Compound  Space group  Theory  Remark  Result
InTaV₂  P4/mmm  DFT (r2SCAN)  -  unit cell volume (4 atoms) 67.68 Å³
Be2SnGeP4  I-4  DFT (r2SCAN)  -  cell volume V 299.6 Å³; number of formula units Z 2
Cs₆OSe₂  P3̄m1  DFT-LDA  -  unit cell volume (9 atoms) 307.8 Å³
AuInPdSn  P3m1  PET-MAD-S 1.6 (machine-learned potential)  -  unit cell volume 84.87 Å³; number of atoms in the cell 4
BiCa₂NbO₆  Pmm2  DFT (PBEsol)  -  cell volume (Z = 1) 163.3 Å³; volume per atom 16.33 Å³
AsBrSe  P2₁/m  HSE06+D3  -  conventional cell volume 163.3 Å³; number of formula units Z 2
LiRbTe₂Zn  P3m1  DFT (PBEsol)  -  unit cell volume (Z = 1) 149.4 Å³
trimanganese carbide (Mn₃C)  Pnma  DFT-LDA  doubtful  unit cell volume (Z = 4) 138.0 Å³
CsCl-type ruthenium aluminide  -  DFT (r2SCAN)  -  conventional cell volume (Z = 1) 26.53 Å³
SrPdP  P213  PET-OMat-S (machine-learned potential)  -  unit-cell volume (12 atoms) 269.7 Å³
ordered Si₀.₇₅Ge₀.₂₅O₂  C2/m  DFT (PBEsol)  -  cell volume V 196.5 Å³; number of atoms in the cell 24; volume per atom 8.188 Å³
Se₅SnY₂  Pbam  r2SCAN+rVV10  -  unit-cell volume 380.6 Å³; number of atoms in the cell 16
ordered Cd₀.₅Hg₀.₅Se₀.₅Te₀.₅  P3m1  DFT (PBEsol)  -  cell volume (4 atoms) 126.9 Å³
zinc metastannate (ZnSnO₃)  R3m  rev-vdW-DF2  -  unit cell volume (hexagonal axes) 181.4 Å³; number of formula units Z 3
HgCd2S3  Imm2  DFT (r2SCAN)  -  cell volume V 307.2 Å³; number of formula units Z 2
potassium thiogallate (KGaS₂)  I4̄2d  DFT-LDA  -  volume of the unit cell 379.2 Å³; number of formula units Z 4; volume per atom 23.70 Å³
O₂PbTeTi  P4mm  DFT (PBEsol)  -  unit-cell volume (5 atoms) 95.66 Å³
LiNb₆Sb₄Te₁₀  I4̄3m  DFT (r2SCAN)  -  conventional cell volume 982.4 Å³; number of atoms in the cell 42
K₃Ni₅O₁₀  Cm  r2SCAN+U  -  volume of the conventional unit cell 439.2 Å³; number of formula units Z 2; volume per atom 12.20 Å³
CaPm₄S₄  P3m1  r2SCAN+rVV10  -  unit cell volume (9 atoms) 226.3 Å³
In₂O₆Sc₃Y  C2/m  DFT (PBEsol)  -  conventional cell volume (Z = 2) 374.2 Å³
cesium bismuth telluride (CsBi₄Te₆)  C2/m  hybrid DFT (HSE06)  -  conventional cell volume (Z = 8) 3327 Å³
O₆PbSrTi₂  I4̄2m  DFT (r2SCAN)  -  cell volume V 242.1 Å³; number of formula units Z 2; volume per atom 12.11 Å³
Ag₂BaMg  R3̄m  DFT (PBEsol)  -  volume of the unit cell (hexagonal axes, 12 atoms) 328.6 Å³